Simulation summary

According to r2SCAN+rVV10, Ba2TeS (P63/mmc) has a hole mass (in the ab plane) of 0.90 m_e and a hole mass (along c) of 1.2 m_e.

At the r2SCAN with HSE06 band edges level, GaP (001) covered by Pt (remark: this method failed a lab check: a barrier's change between two contacts on one III–V crystal; this method failed a lab check: a barrier's change between two nitrides or other such compounds on Si or Ge) shows an electron barrier of 1.29 eV and a hole barrier of 0.94 eV. As measured, Pt on GaP has a Schottky barrier for electrons of 1.45 eV (300 K, n-type; average where reported values spread) and a Schottky barrier for holes of 0.84 eV ((110) face, laterally homogeneous, image-force corrected, I/V).

At the r²SCAN level, Zn3Al2SeS5 (R3) (remark: signs depend on the cell's orientation) shows a piezoelectric stress coefficient (e11) of 0.01 C/m², a piezoelectric stress coefficient (e14) of 0.02 C/m², a piezoelectric stress coefficient (e15) of -0.13 C/m², a piezoelectric stress coefficient (e22) of -0.01 C/m², a piezoelectric stress coefficient (e31) of -0.09 C/m² and a piezoelectric stress coefficient (e33) of 0.15 C/m².

At the MACE-MPA-0 (machine-learned potential) level, Zr5Al3 (Fmmm) shows a bulk modulus of 105 GPa.

At the BEEF-vdW level, neutral antisite gallium on the indium sublattice (site 1 of 4) in Ga2In4N5As (P1) (supercell size: 24 atoms) shows a density of states within about 0.4 eV of the Fermi level of 0.079 states/eV per atom.

According to r²SCAN, Ba2C3 (Cmce) has a volume of 23.2 Å³ per atom.

At the r²SCAN level, BiYO2S (P3m1) shows a gap slope with pressure of 3.0 meV/GPa, a computed gap slope with log volume of -0.34 eV, a computed least direct gap slope with log volume of -1.01 eV and a hydrostatic bulk modulus of 114 GPa.

According to r2SCAN+rVV10, LaRbSe4 (P4/nbm) has a highest phonon frequency of 267 cm-1, a mean phonon frequency of 117 cm-1, a Debye temperature of the mean phonon frequency of 225 K, a widest phonon gap of 81 cm-1, a zero point energy of 21.8 meV/atom and an isochoric specific heat at 298 K of 0.268 J/(g K).

At the r2SCAN with spin–orbit coupling level, SrAl2Te4 (P4/nbm) shows a valence spin splitting of 0.00 meV, a valence spin splitting coefficient α of 0.00 eV Å, a conduction spin splitting of 0.00 meV and a conduction spin splitting coefficient α of 0.00 eV Å.

At the revTPSS level, TiV3 (P4/nmm) shows a net moment of 0.00 μB per atom.

According to r²SCAN, Zr3N2 (Immm) has an energy of formation of -1.60 eV per atom.

According to PBEsol, ReKF6 (Fm-3m) has a volume of 22.9 Å³ per atom.

According to PBEsol with spin–orbit coupling, Bi2Ni (C2/m) has an electron phonon coupling lambda of 0.50, a three lowest branches share of lambda of 26 %, a superconducting temperature of 0.63 K, a superconducting temperature anisotropic of 0.66 K, a superconducting temperature by McMillan's formula of 0.72 K and a superconducting temperature by Allen and Dynes formula of 0.73 K.

According to r²SCAN, Zr7B3 (P-6m2) has a density of 6.39 g/cm³, an energy above competing phases of 12 meV/atom, a cohesive energy of 6.31 eV/atom and a states at Fermi level of 0.48 per eV per atom.

At the r2SCAN+rVV10 level, BiTeSe (C2/m) shows an energy of formation of -0.27 eV per atom.

According to r2SCAN+U, V2Si2O7 (Fd-3m) (at 300 kelvin) has a frequency below which heat is carried in 100 nm grains (50%) of 198 cm-1 and a frequency below which heat is carried in 100 nm grains (90%) of 616 cm-1.

According to r2SCAN+U shifted to the HSE06 gap, LiNiCO7S (P21) has a refractive index at 589 nm (along b) of 1.66, a refractive index at 589 nm (nearly perpendicular to the bc plane) of 2.10 and a refractive index at 589 nm (at 8° from c) of 2.95.

At the r²SCAN level, Hg4SeTe3 (R-3m) shows a computed band gap of 0.00 eV.

According to r²SCAN, AlIr5Ti2B2 (P4/mbm) has a computed band gap with spin-orbit coupling of 0.00 eV.

According to r²SCAN, Ni3Ge2 (P2/c) has a density of states within about 0.4 eV of the Fermi level of 0.479 states/eV per atom.

According to HSE06, In3SbTe2 (I4/mmm) has a computed band gap of 0.00 eV.

At the r2SCAN shifted to the HSE06 gap level, CuLuB5O10 (Ibam) shows a refractive index at long wavelengths of 1.68, an electronic permittivity of 2.81, a refractive index at 589 nm of 1.69, a birefringence at long wavelengths of 0.107, a birefringence at 589 nm of 0.115 and a Abbe number of 71.

According to r²SCAN, a Cu3AgF6(2 0 -1) slab (C2/m) (terminated by 2 F over F, pattern: 1 of 2 that end so) has an outer atoms move out from slab middle (F) of -0.47 Å.

At the PET-OMat-S (machine-learned potential) level, monoclinic wolframite-type WCuO4 (+2% (010) biaxial strain) (remark: not the ground state) shows a lowest optical phonon at the zone centre (negative if imaginary) of 77.35 cm⁻¹.